Calculated properties

Pt3PdFe2 (#70) by r²SCAN → elastic constant (C44) 93.4 GPa, elastic constant (C55) 46.2 GPa, elastic constant (C66) 97.3 GPa
PtMn7 (P-6m2) by GGA-PBEsol → formation energy -0.08 eV/atom
Na4TcO5 (P-1) by r²SCAN shifted to the HSE06 gap → calculated onset above band gap 0.01 eV, onset of direct absorption at 10 per μm 1.94 eV, direct absorption at 589 nm 31 per μm, efficiency of an ideal solar cell 0.5 μm thick by direct absorption 19.6 %
orthorhombic GeSe(100) with a hexagonal Dy(10-10) overlayer, fit 3 by r²SCAN+rVV10 → shortest distance across 2.72 Å, interface dipole -0.355 eV
Ge15P8Te4 (#223) by r²SCAN+rVV10 → calculated band gap 0.59 eV [measured: Ge15P8Te4 (phase not stated): band gap 0.62 eV (298 K)]
Al3GaAs3Sb (#160) by GGA-PBEsol → transverse speed of sound in a polycrystal 2.941 km/s, elastic Debye temperature 336.3 K
UCr2K2Te6 (#12) by r²SCAN+rVV10 → formation energy -0.85 eV/atom
Cu2Pt6Ni (#69) by r²SCAN → mean Bader charge (Ni) 0.51 e, mean Bader charge (Pt) -0.22 e, mean Bader charge (Cu) 0.42 e
TiAl2 (I41/amd), (114) surface by r²SCAN → surface energy 1.80 J/m2
Mn2Li6ON2S (#7) by derived from the RPA on the spins' coupling (on r²SCAN+U's orbitals) → lead of the best antiparallel order over parallel spins by the RPA 701 meV per magnetic atom
Y2AlSi2 (Immm) by r²SCAN → mean on site force constant (Y) 130 N/m, mean on site force constant (Al) 88 N/m, mean on site force constant (Si) 128 N/m
La3ONTe2 (Pnma) by r²SCAN+rVV10 → nearest neighbours (La–N) 2.23 Å, nearest neighbours (La–O) 2.33 Å, nearest neighbours (La–Te) 3.22 Å
tetragonal CuGaSe2(101)/cubic GeTe(110) stack by r²SCAN+rVV10 with HSE06 band edges → valence offset (film less substrate) -0.97 eV, conduction offset (film less substrate) 0.11 eV
Y3Mg4 (I4/mmm) by r²SCAN → colour CIELAB (L*) 80, colour CIELAB (a*) 0.00, colour CIELAB (b*) 3, colour CIELAB (C*) 3
interface of In0.5625Ga0.4375As0.8125P0.1875 with In0.125Al0.4375Ga0.4375As on In0.375Al0.625As(001) by HSE06 + SOC → electron barrier from the first layer into the second 0.512 eV, hole barrier from the first layer into the second 0.111 eV, calculated first layer's gap 0.830 eV, calculated second layer's gap 1.45 eV
Co3Ir (Pmm2) by r²SCAN → states at the Fermi level per eV per atom of its element (Co 3d) 0.80, states at the Fermi level per eV per atom of its element (Ir 5d) 0.74
Zn2Sr2O2SeS (#156), CB electrons by HSE06 + SOC → Seebeck coefficient at 300 K (doping 1e+18 per cm³) -328 μV/K, Seebeck coefficient at 300 K (doping 1e+19 per cm³) -148 μV/K, Seebeck coefficient at 300 K (doping 1e+20 per cm³) -44 μV/K
YBa2HO3 (#129) by r²SCAN shifted to the HSE06 gap → refractive index at 589 nm (across c) 1.94, refractive index at 589 nm (along c) 1.98
Cr5Te6Se2 (#12) by r²SCAN → volume 24.5 Å³/atom
double perovskite ReBa2LiO6 by r²SCAN → mean phonon frequency (Li) 272 cm-1, mean phonon frequency (Ba) 102 cm-1, mean phonon frequency (Re) 198 cm-1, mean phonon frequency (O) 414 cm-1
FeVP2O8F2 (#2) by r²SCAN+U → gap slope with pressure 2.0 meV/GPa, calculated gap slope with log volume -0.11 eV, calculated least direct gap slope with log volume -1.34 eV, log moment slope with log volume 0.01, hydrostatic bulk modulus 54.3 GPa
In2Zn3Te6 (#146) by HSE → volume 32.5 Å³/atom
In4Ni3 (#12) by r²SCAN → reflectance (450 nm) 50 %, reflectance (550 nm) 48 %, reflectance (633 nm) 57 %, reflectance (650 nm) 57 %
ZrPdZn12Ba12S28 (#87), (231) face by r²SCAN (remark: perhaps lowered by a distortion) → surface energy 0.56 J/m2